Simulation summary

When rhombohedral Tl₃U₃ZrS₈ [R-3m] is calculated with r2SCAN+rVV10, the electrons per atom (filled shells, Tl 6s) is 1.9, the band centre from the Fermi level (filled shells, Tl 6s) is -5.81 eV, the electrons per atom (filled shells, Tl 6p) is 0.9, the electrons per atom (filled shells, U 6d) is 2.2, the electrons per atom (filled shells, U 5f) is 3.0 and the band centre from the Fermi level (filled shells, U 5f) is -0.96 eV.
When monoclinic V₄Cr₂Al₃C₃ [C2/c] is calculated with r²SCAN, the electrons per atom (filled shells, V 3d) is 3.9, the band centre from the Fermi level (filled shells, V 3d) is -2.64 eV, the electrons per atom (filled shells, Cr 3d) is 5.1, the band centre from the Fermi level (filled shells, Cr 3d) is -2.55 eV, the electrons per atom (filled shells, Al 3p) is 2.3 and the band centre from the Fermi level (filled shells, Al 3p) is -3.53 eV.
We ran r²SCAN on Mo5Si3 [P63/mcm] and found that its electrons per atom (filled shells, Mo 4d) is 5.4, its band centre from the Fermi level (filled shells, Mo 4d) is -2.90 eV, its electrons per atom (filled shells, Si 3p) is 2.7 and its band centre from the Fermi level (filled shells, Si 3p) is -4.30 eV.
We ran r²SCAN on tetragonal Ta₂Ir₂InSb [I-42d] and found that its electrons per atom (filled shells, In 5p) is 2.5, its band centre from the valence band top (filled shells, In 5p) is -2.58 eV, its electrons per atom (filled shells, Sb 5s) is 1.5, its band centre from the valence band top (filled shells, Sb 5s) is -10.47 eV, its electrons per atom (filled shells, Sb 5p) is 3.5 and its band centre from the valence band top (filled shells, Sb 5p) is -4.10 eV.
When ScHf4TaGe4 [P4/m] is calculated with r²SCAN, the electrons per atom (filled shells, Ge 4s) is 1.3, the band centre from the Fermi level (filled shells, Ge 4s) is -9.44 eV, the electrons per atom (filled shells, Ge 4p) is 3.0 and the band centre from the Fermi level (filled shells, Ge 4p) is -3.42 eV.
When tetragonal K₅Pr₄Si₄O₁₆F [I-4] is calculated with r²SCAN, the electrons per atom (filled shells, K 3p) is 5.9, the band centre from the valence band top (filled shells, K 3p) is -11.31 eV, the electrons per atom (filled shells, Pr 5d) is 1.2, the band centre from the valence band top (filled shells, Pr 5d) is -2.40 eV, the electrons per atom (filled shells, Si 3p) is 0.9 and the band centre from the valence band top (filled shells, Si 3p) is -3.31 eV.
We ran r²SCAN on tetragonal PdSbO₄ [I4₁md] and found that its electrons per atom (filled shells, O 2p) is 5.0 and its band centre from the Fermi level (filled shells, O 2p) is -4.72 eV.
We ran r2SCAN+rVV10 on rhombohedral La₈AuAs₃Te₄ [R-3m] and found that its electrons per atom (filled shells, La 5d) is 2.1, its electrons per atom (filled shells, La 4f) is 0.2, its band centre from the Fermi level (filled shells, La 4f) is -2.29 eV, its electrons per atom (filled shells, Au 5d) is 9.5, its band centre from the Fermi level (filled shells, Au 5d) is -5.08 eV and its electrons per atom (filled shells, As 4s) is 1.5.
When hexagonal YHS [P-6m2] is calculated with r²SCAN, the electrons per atom (filled shells, Y 4d) is 1.9, the electrons per atom (filled shells, H 1s) is 1.2, the band centre from the valence band top (filled shells, H 1s) is -3.08 eV, the electrons per atom (filled shells, S 3p) is 4.7 and the band centre from the valence band top (filled shells, S 3p) is -2.57 eV.
When orthorhombic In₃Ga₃Sn₈ [Immm] is calculated with r²SCAN, the electrons per atom (filled shells, Ga 4p) is 1.9, the band centre from the Fermi level (filled shells, Ga 4p) is -4.38 eV, the electrons per atom (filled shells, Sn 5s) is 1.6, the band centre from the Fermi level (filled shells, Sn 5s) is -6.64 eV, the electrons per atom (filled shells, Sn 5p) is 2.3 and the band centre from the Fermi level (filled shells, Sn 5p) is -3.16 eV.
We ran r²SCAN on orthorhombic Sc₄O₄Se₃ [Amm2] and found that its electrons per atom (filled shells, Sc 3d) is 1.3, its band centre from the valence band top (filled shells, Sc 3d) is -4.70 eV, its electrons per atom (filled shells, O 2p) is 4.9, its band centre from the valence band top (filled shells, O 2p) is -4.94 eV, its electrons per atom (filled shells, Se 4p) is 4.5 and its band centre from the valence band top (filled shells, Se 4p) is -3.32 eV.
When CaZn(AsO4)F [C2/c] is calculated with r²SCAN, the electrons per atom (filled shells, O 2p) is 5.1, the band centre from the valence band top (filled shells, O 2p) is -2.31 eV, the electrons per atom (filled shells, F 2p) is 5.8 and the band centre from the valence band top (filled shells, F 2p) is -3.67 eV.